DFT results

crystal  space group  theory  result
tetragonal MgIr2O6 (magnesium iridium oxide)  P42/mnm  r²SCAN  vibrational Helmholtz energy A_vib at 50 K 78 meV/atom; vibrational Helmholtz energy A_vib at 100 K 77 meV/atom; vibrational Helmholtz energy A_vib at 200 K 70 meV/atom; vibrational Helmholtz energy A_vib at 298 K 58 meV/atom; vibrational Helmholtz energy A_vib at 600 K -14 meV/atom; vibrational Helmholtz energy A_vib at 1000 K -164 meV/atom
BaRhAsO6  P312  r²SCAN  vibrational Helmholtz energy A_vib at 50 K 70 meV/atom; vibrational Helmholtz energy A_vib at 100 K 68 meV/atom; vibrational Helmholtz energy A_vib at 200 K 58 meV/atom; vibrational Helmholtz energy A_vib at 298 K 41 meV/atom; vibrational Helmholtz energy A_vib at 600 K -45 meV/atom; vibrational Helmholtz energy A_vib at 1000 K -214 meV/atom
monoclinic HoKP4O12  C2/c  r²SCAN  vibrational Helmholtz energy A_vib at 50 K 95 meV/atom; vibrational Helmholtz energy A_vib at 100 K 93 meV/atom; vibrational Helmholtz energy A_vib at 200 K 84 meV/atom; vibrational Helmholtz energy A_vib at 298 K 69 meV/atom; vibrational Helmholtz energy A_vib at 600 K -7 meV/atom; vibrational Helmholtz energy A_vib at 1000 K -158 meV/atom
monoclinic Lu2WO6 (lutetium tungsten oxide)  P2/c  r²SCAN  vibrational Helmholtz energy A_vib at 50 K 67 meV/atom; vibrational Helmholtz energy A_vib at 100 K 65 meV/atom; vibrational Helmholtz energy A_vib at 200 K 55 meV/atom; vibrational Helmholtz energy A_vib at 298 K 38 meV/atom; vibrational Helmholtz energy A_vib at 600 K -50 meV/atom; vibrational Helmholtz energy A_vib at 1000 K -223 meV/atom
Sr2ZnGe2OS6  P-421m  r²SCAN  vibrational Helmholtz energy A_vib at 50 K 41 meV/atom; vibrational Helmholtz energy A_vib at 100 K 38 meV/atom; vibrational Helmholtz energy A_vib at 200 K 22 meV/atom; vibrational Helmholtz energy A_vib at 298 K -4 meV/atom; vibrational Helmholtz energy A_vib at 600 K -124 meV/atom; vibrational Helmholtz energy A_vib at 1000 K -342 meV/atom
rhombohedral W2CrSe2S4  R3m  r²SCAN+rVV10  vibrational Helmholtz energy A_vib at 50 K 47 meV/atom; vibrational Helmholtz energy A_vib at 100 K 45 meV/atom; vibrational Helmholtz energy A_vib at 200 K 32 meV/atom; vibrational Helmholtz energy A_vib at 298 K 11 meV/atom; vibrational Helmholtz energy A_vib at 600 K -95 meV/atom; vibrational Helmholtz energy A_vib at 1000 K -294 meV/atom
tetragonal TiSnO4 (titanium tin oxide)  I41md  r²SCAN  vibrational Helmholtz energy A_vib at 50 K 70 meV/atom; vibrational Helmholtz energy A_vib at 100 K 69 meV/atom; vibrational Helmholtz energy A_vib at 200 K 62 meV/atom; vibrational Helmholtz energy A_vib at 298 K 47 meV/atom; vibrational Helmholtz energy A_vib at 600 K -32 meV/atom; vibrational Helmholtz energy A_vib at 1000 K -193 meV/atom
orthorhombic ZnPdPt2O6 (zinc palladium platinum oxide)  Cmmm  r²SCAN  vibrational Helmholtz energy A_vib at 50 K 73 meV/atom; vibrational Helmholtz energy A_vib at 100 K 71 meV/atom; vibrational Helmholtz energy A_vib at 200 K 63 meV/atom; vibrational Helmholtz energy A_vib at 298 K 47 meV/atom; vibrational Helmholtz energy A_vib at 600 K -34 meV/atom; vibrational Helmholtz energy A_vib at 1000 K -197 meV/atom
tetragonal MnCu2SiTe4  I-42m  r²SCAN+rVV10  vibrational Helmholtz energy A_vib at 50 K 26 meV/atom; vibrational Helmholtz energy A_vib at 100 K 20 meV/atom; vibrational Helmholtz energy A_vib at 200 K -4 meV/atom; vibrational Helmholtz energy A_vib at 298 K -39 meV/atom; vibrational Helmholtz energy A_vib at 600 K -190 meV/atom; vibrational Helmholtz energy A_vib at 1000 K -450 meV/atom
orthorhombic BaMgF4 (barium magnesium fluoride)  Cmc21  r²SCAN  vibrational Helmholtz energy A_vib at 50 K 46 meV/atom; vibrational Helmholtz energy A_vib at 100 K 44 meV/atom; vibrational Helmholtz energy A_vib at 200 K 30 meV/atom; vibrational Helmholtz energy A_vib at 298 K 8 meV/atom; vibrational Helmholtz energy A_vib at 600 K -102 meV/atom; vibrational Helmholtz energy A_vib at 1000 K -306 meV/atom
rhombohedral ZrCoF6  R-3  r²SCAN+U  vibrational Helmholtz energy A_vib at 50 K 49 meV/atom; vibrational Helmholtz energy A_vib at 100 K 47 meV/atom; vibrational Helmholtz energy A_vib at 200 K 33 meV/atom; vibrational Helmholtz energy A_vib at 298 K 10 meV/atom; vibrational Helmholtz energy A_vib at 600 K -99 meV/atom; vibrational Helmholtz energy A_vib at 1000 K -301 meV/atom
rhombohedral Sr3MgPdO6 (strontium magnesium palladium oxide)  R-3c  r²SCAN  vibrational Helmholtz energy A_vib at 50 K 57 meV/atom; vibrational Helmholtz energy A_vib at 100 K 55 meV/atom; vibrational Helmholtz energy A_vib at 200 K 45 meV/atom; vibrational Helmholtz energy A_vib at 298 K 27 meV/atom; vibrational Helmholtz energy A_vib at 600 K -67 meV/atom; vibrational Helmholtz energy A_vib at 1000 K -248 meV/atom
brannerite-type CdV2O6  C2/m  r²SCAN  vibrational Helmholtz energy A_vib at 50 K 72 meV/atom; vibrational Helmholtz energy A_vib at 100 K 70 meV/atom; vibrational Helmholtz energy A_vib at 200 K 61 meV/atom; vibrational Helmholtz energy A_vib at 298 K 45 meV/atom; vibrational Helmholtz energy A_vib at 600 K -40 meV/atom; vibrational Helmholtz energy A_vib at 1000 K -207 meV/atom
hollandite-type Ru6BaO12  -  r²SCAN  vibrational Helmholtz energy A_vib at 50 K 70 meV/atom; vibrational Helmholtz energy A_vib at 100 K 68 meV/atom; vibrational Helmholtz energy A_vib at 200 K 60 meV/atom; vibrational Helmholtz energy A_vib at 298 K 45 meV/atom; vibrational Helmholtz energy A_vib at 600 K -36 meV/atom; vibrational Helmholtz energy A_vib at 1000 K -199 meV/atom
orthorhombic Mn2O3F  Amm2  r²SCAN+U  vibrational Helmholtz energy A_vib at 50 K 72 meV/atom; vibrational Helmholtz energy A_vib at 100 K 71 meV/atom; vibrational Helmholtz energy A_vib at 200 K 65 meV/atom; vibrational Helmholtz energy A_vib at 298 K 51 meV/atom; vibrational Helmholtz energy A_vib at 600 K -25 meV/atom; vibrational Helmholtz energy A_vib at 1000 K -181 meV/atom
rhombohedral ZnPrPO  -  r²SCAN  vibrational Helmholtz energy A_vib at 50 K 43 meV/atom; vibrational Helmholtz energy A_vib at 100 K 40 meV/atom; vibrational Helmholtz energy A_vib at 200 K 25 meV/atom; vibrational Helmholtz energy A_vib at 298 K 1 meV/atom; vibrational Helmholtz energy A_vib at 600 K -113 meV/atom; vibrational Helmholtz energy A_vib at 1000 K -324 meV/atom
tetragonal NaMgSb (sodium magnesium antimonide)  P4/nmm  r²SCAN+rVV10  vibrational Helmholtz energy A_vib at 50 K 26 meV/atom; vibrational Helmholtz energy A_vib at 100 K 21 meV/atom; vibrational Helmholtz energy A_vib at 200 K -1 meV/atom; vibrational Helmholtz energy A_vib at 298 K -35 meV/atom; vibrational Helmholtz energy A_vib at 600 K -181 meV/atom; vibrational Helmholtz energy A_vib at 1000 K -436 meV/atom
ThTi2O6  C2/c  r²SCAN  vibrational Helmholtz energy A_vib at 50 K 68 meV/atom; vibrational Helmholtz energy A_vib at 100 K 66 meV/atom; vibrational Helmholtz energy A_vib at 200 K 58 meV/atom; vibrational Helmholtz energy A_vib at 298 K 42 meV/atom; vibrational Helmholtz energy A_vib at 600 K -42 meV/atom; vibrational Helmholtz energy A_vib at 1000 K -209 meV/atom
CuNi(CN)4  Cmcm  r²SCAN+rVV10  vibrational Helmholtz energy A_vib at 50 K 104 meV/atom; vibrational Helmholtz energy A_vib at 100 K 102 meV/atom; vibrational Helmholtz energy A_vib at 200 K 91 meV/atom; vibrational Helmholtz energy A_vib at 298 K 74 meV/atom; vibrational Helmholtz energy A_vib at 600 K -13 meV/atom; vibrational Helmholtz energy A_vib at 1000 K -179 meV/atom
Mg3BN3  P63/m  r²SCAN  vibrational Helmholtz energy A_vib at 50 K 91 meV/atom; vibrational Helmholtz energy A_vib at 100 K 91 meV/atom; vibrational Helmholtz energy A_vib at 200 K 86 meV/atom; vibrational Helmholtz energy A_vib at 298 K 77 meV/atom; vibrational Helmholtz energy A_vib at 600 K 15 meV/atom; vibrational Helmholtz energy A_vib at 1000 K -118 meV/atom
Cu3VO6  Cmc21  r²SCAN  vibrational Helmholtz energy A_vib at 50 K 68 meV/atom; vibrational Helmholtz energy A_vib at 100 K 66 meV/atom; vibrational Helmholtz energy A_vib at 200 K 56 meV/atom; vibrational Helmholtz energy A_vib at 298 K 38 meV/atom; vibrational Helmholtz energy A_vib at 600 K -53 meV/atom; vibrational Helmholtz energy A_vib at 1000 K -228 meV/atom
trigonal Mn2Ga2S5 (manganese gallium sulfide)  P-3m1  r²SCAN+rVV10  vibrational Helmholtz energy A_vib at 50 K 38 meV/atom; vibrational Helmholtz energy A_vib at 100 K 35 meV/atom; vibrational Helmholtz energy A_vib at 200 K 19 meV/atom; vibrational Helmholtz energy A_vib at 600 K -129 meV/atom; vibrational Helmholtz energy A_vib at 1000 K -349 meV/atom
SnW2O8  P2/c  r²SCAN  vibrational Helmholtz energy A_vib at 50 K 76 meV/atom; vibrational Helmholtz energy A_vib at 100 K 75 meV/atom; vibrational Helmholtz energy A_vib at 200 K 67 meV/atom; vibrational Helmholtz energy A_vib at 298 K 51 meV/atom; vibrational Helmholtz energy A_vib at 600 K -29 meV/atom; vibrational Helmholtz energy A_vib at 1000 K -190 meV/atom
rhombohedral Sr3Bi2Se6 (strontium bismuth selenide)  R-3m  r²SCAN+rVV10  vibrational Helmholtz energy A_vib at 50 K 20 meV/atom; vibrational Helmholtz energy A_vib at 100 K 13 meV/atom; vibrational Helmholtz energy A_vib at 200 K -14 meV/atom; vibrational Helmholtz energy A_vib at 298 K -53 meV/atom; vibrational Helmholtz energy A_vib at 600 K -216 meV/atom; vibrational Helmholtz energy A_vib at 1000 K -493 meV/atom